[DFT-PBEsol] Ga4Sn2TeS (I-4, tetragonal): unit cell volume = 433.2 Å³, number of formula units Z = 2, volume per atom = 27.08 Å³
[DFT-PBEsol] In2Te5 (I4/m): unit cell volume (Z = 2) = 465.1 Å³
[DFT (LDA)] AuSnBi (I4mm, tetragonal): volume of the conventional unit cell (6 atoms) = 143.6 Å³, volume per atom = 23.94 Å³
[DFT-PBE] KZnSb (P63/mmc, hexagonal): unit cell volume = 194.2 Å³, number of atoms in the cell = 6, volume per atom = 32.36 Å³
[DFT-PBEsol] OsSnSe (Pmn21): conventional cell volume = 116.2 Å³, number of formula units Z = 2
[DFT-PBEsol] ZrNi2 (Fd-3m): unit cell volume (Z = 8) = 324.6 Å³, volume per atom = 13.53 Å³
[rev-vdW-DF2] GeSc4Te7 (P-3m1, trigonal): cell volume = 350.7 Å³, number of formula units Z = 1
[HISS] Hf2Zr2Al3 (P6/mmm, hexagonal): unit cell volume = 136.4 Å³, number of atoms in the cell = 7
[DFT-PBEsol] Ba3Ca (Fm-3m): cell volume V = 848.4 Å³, number of atoms in the cell = 16, volume per atom = 53.02 Å³
[PET-OMat-S (machine-learned potential)] NiCu2Ag (P2/m, monoclinic): unit cell volume = 104.2 Å³, number of formula units Z = 2
[Stillinger-Weber (force field)] CdHgTe2 (P3m1, trigonal): cell volume V = 135.4 Å³, number of formula units Z = 1, volume per atom = 33.84 Å³
[PET-OMAD-S (machine-learned potential)] Sr2AlNbO6 (Fm-3m, cubic): unit cell volume (Z = 4) = 468.8 Å³
[r2SCAN+rVV10] IrPdSn2 (P-3m1, trigonal): cell volume = 78.40 Å³, number of formula units Z = 1, volume per atom = 19.60 Å³
[DFT-PBEsol] NbW3Si8 (Cmmm, orthorhombic): unit cell volume = 326.8 Å³, number of atoms in the cell = 24
[WC] Pt2CuLi (Pmmm, orthorhombic): unit-cell volume (4 atoms) = 53.51 Å³
[SOGGA] LiVOsSn (F-43m): unit cell volume (Z = 4) = 231.0 Å³
[DFT-HSE06] BaAg2SiS4 (I-42m, tetragonal): unit-cell volume (Z = 2) = 371.7 Å³, volume per atom = 23.23 Å³
[optB88-vdW] VB4 (Immm, orthorhombic): conventional cell volume (Z = 2) = 79.06 Å³
[DFT-r2SCAN] V5O12 (P-1): conventional cell volume (Z = 1) = 195.0 Å³, volume per atom = 11.47 Å³
[DFT-r2SCAN] Pt2ZnAu (C2/c, monoclinic): volume of the unit cell = 246.7 Å³, number of formula units Z = 4
[DFT-r2SCAN] Ca2MgGa3Al4 (P-4m2): cell volume = 206.2 Å³, number of formula units Z = 1
[BLYP] Rh: cell volume = 59.68 Å³, number of atoms in the cell = 4
[DFT-PBEsol] Sr2BiTaO6 (R-3, rhombohedral): unit cell volume (hexagonal axes) = 441.3 Å³, number of atoms in the cell = 30
[AM05] hcp Co (P63/mmc): unit cell volume (2 atoms) = 20.68 Å³
[SCAN] HgSn2Se3 (I4/mmm, tetragonal): conventional cell volume (Z = 2) = 309.4 Å³
[AM05] Ga3BP3Sb (Amm2): unit cell volume = 312.5 Å³, number of atoms in the cell = 16
[DFT-PBE] delta2-MoN: volume of the conventional unit cell = 40.16 Å³, number of atoms in the cell = 4
[DFT-PBEsol] SrTi2SnO6 (P4/mmm, tetragonal): unit cell volume = 118.3 Å³, number of formula units Z = 1
[r2SCAN+U] CoScZrO5 (P-1): conventional cell volume = 684.2 Å³, number of atoms in the cell = 64
[DFT-r2SCAN] HgSb2 (P-3m1, trigonal): unit cell volume = 89.31 Å³, number of formula units Z = 1, volume per atom = 29.77 Å³
[DFT-r2SCAN] CaY2Mg (P4/mmm): unit-cell volume = 131.0 Å³, number of atoms in the cell = 4
[DFT-r2SCAN] Na8Bi3Nb4SbO24 (R3, rhombohedral): volume of the unit cell (hexagonal axes, 120 atoms) = 1614 Å³